Computed values

Bi6MnTe10 [R-3m]
functional: r2SCAN+rVV10
u$_{rms}$,∥c(Bi, 298 K): 0.134 Å
u$_{rms}$,⊥c(Bi, 298 K): 0.111 Å
u$_{rms}$,∥c(Mn, 298 K): 0.135 Å
u$_{rms}$,⊥c(Mn, 298 K): 0.117 Å
u$_{rms}$,∥c(Te, 298 K): 0.117 Å
u$_{rms}$,⊥c(Te, 298 K): 0.104 Å

calcium magnesium orthosilicate olivine
functional: DFT (r2SCAN)
root-mean-square displacement of silicon atoms along a at 298 K: 0.069 Å
rms displacement u$_{rms}$ of Si along [010] at T = 298 K: 0.067 Å
u$_{rms}$,∥c(Si, 298 K): 0.058 Å
root-mean-square displacement of oxygen atoms along a at 298 K: 0.082 Å
rms displacement u$_{rms}$ of O along [010] at T = 298 K: 0.078 Å
u$_{rms}$,∥c(O, 298 K): 0.074 Å

ordered Mg$_{0.25}$Cd$_{0.25}$Zn$_{0.5}$Te [I$\bar{4}$2m, No. 121]
functional: r2SCAN+rVV10
u$_{rms}$,∥c(Mg, 298 K): 0.127 Å
u$_{rms}$,⊥c(Mg, 298 K): 0.135 Å
u$_{rms}$,∥c(Cd, 298 K): 0.134 Å
u$_{rms}$,⊥c(Cd, 298 K): 0.143 Å
u$_{rms}$,∥c(Zn, 298 K): 0.135 Å
u$_{rms}$,⊥c(Zn, 298 K): 0.133 Å

LaFeAsO [P4/nmm]
functional: DFT (r2SCAN)
u$_{rms}$,∥c(La, 298 K): 0.082 Å
u$_{rms}$,⊥c(La, 298 K): 0.072 Å
u$_{rms}$,∥c(Fe, 298 K): 0.090 Å
u$_{rms}$,⊥c(Fe, 298 K): 0.090 Å
u$_{rms}$,∥c(As, 298 K): 0.089 Å
u$_{rms}$,⊥c(As, 298 K): 0.085 Å